First-principles data

Rb4U3SnO12 (space group Im-3m) by r2SCAN+SOC -> spin-orbit-induced spin splitting in the valence band 0.00 meV, valence-band linear Rashba/Dresselhaus spin-splitting coefficient 0.00 eV Å, spin splitting Δ_CB 0.00 meV, spin-splitting parameter α of the conduction band 0.00 eV Å
K4ThO4 (space group C2/m) by r2SCAN+SOC -> spin-orbit-induced spin splitting in the valence band 0.00 meV, valence-band linear Rashba/Dresselhaus spin-splitting coefficient 0.00 eV Å, spin splitting Δ_CB 0.00 meV, spin-splitting parameter α of the conduction band 0.00 eV Å
Rb2GaAs2 (space group P21/c) by r2SCAN+SOC -> spin-orbit-induced spin splitting in the valence band 0.00 meV, valence-band linear Rashba/Dresselhaus spin-splitting coefficient 0.00 eV Å, spin splitting Δ_CB 0.00 meV, spin-splitting parameter α of the conduction band 0.00 eV Å
Rb4As2Se5 (space group Cm) by r2SCAN+SOC -> spin-orbit-induced spin splitting in the valence band 35 meV, spin splitting Δ_CB 51 meV
C16H11OCl (space group P1) by r2SCAN+SOC -> spin-orbit-induced spin splitting in the valence band 0.00 meV, spin splitting Δ_CB 0.00 meV
Tl2AcScTe4 (space group P2/m) by r2SCAN+SOC -> spin-orbit-induced spin splitting in the valence band 0.00 meV, valence-band linear Rashba/Dresselhaus spin-splitting coefficient 0.00 eV Å, spin splitting Δ_CB 0.00 meV, spin-splitting parameter α of the conduction band 0.00 eV Å
K2ZnSi (space group Cmcm) by r2SCAN+SOC -> spin-orbit-induced spin splitting in the valence band 0.00 meV, valence-band linear Rashba/Dresselhaus spin-splitting coefficient 0.00 eV Å, spin splitting Δ_CB 0.00 meV, spin-splitting parameter α of the conduction band 0.00 eV Å
Li3CuAt4 (space group I-42m) by r2SCAN+SOC -> spin-orbit-induced spin splitting in the valence band 0.00 meV, spin splitting Δ_CB 0.00 meV
Ac2InSbO7 (space group Imma) by r2SCAN+SOC -> spin-orbit-induced spin splitting in the valence band 0.00 meV, valence-band linear Rashba/Dresselhaus spin-splitting coefficient 0.00 eV Å, spin splitting Δ_CB 0.00 meV, spin-splitting parameter α of the conduction band 0.00 eV Å
C18H36Cl4N8O6Pt (space group P-1) by r2SCAN+SOC -> spin-orbit-induced spin splitting in the valence band 0.00 meV, valence-band linear Rashba/Dresselhaus spin-splitting coefficient 0.00 eV Å, spin splitting Δ_CB 0.00 meV, spin-splitting parameter α of the conduction band 0.00 eV Å
molybdenum sulfide selenide (MoSeS) (space group P-3m1) by r2SCAN+SOC -> spin-orbit-induced spin splitting in the valence band 0.00 meV, valence-band linear Rashba/Dresselhaus spin-splitting coefficient 0.00 eV Å, spin splitting Δ_CB 0.00 meV, spin-splitting parameter α of the conduction band 0.00 eV Å
Sn15Os3O14 (space group Cm) by r2SCAN+SOC -> spin-orbit-induced spin splitting in the valence band 20 meV, spin splitting Δ_CB 11 meV, spin-splitting parameter α of the conduction band 0.23 eV Å
Cs2CeBr2Cl4 (space group I4/mmm) by r2SCAN+SOC -> spin-orbit-induced spin splitting in the valence band 0.00 meV, valence-band linear Rashba/Dresselhaus spin-splitting coefficient 0.00 eV Å, spin splitting Δ_CB 0.00 meV, spin-splitting parameter α of the conduction band 0.00 eV Å
Sr3In2P4 (space group Pnnm) by r2SCAN+SOC -> spin-orbit-induced spin splitting in the valence band 0.00 meV, valence-band linear Rashba/Dresselhaus spin-splitting coefficient 0.00 eV Å, spin splitting Δ_CB 0.00 meV, spin-splitting parameter α of the conduction band 0.00 eV Å
AgTiF5 (space group Immm) by r2SCAN+SOC -> spin-orbit-induced spin splitting in the valence band 0.00 meV, valence-band linear Rashba/Dresselhaus spin-splitting coefficient 0.00 eV Å, spin splitting Δ_CB 0.00 meV, spin-splitting parameter α of the conduction band 0.00 eV Å
InAlN2 (space group Pmc21) by r2SCAN+SOC -> spin-orbit-induced spin splitting in the valence band 0.00 meV, spin splitting Δ_CB 0.00 meV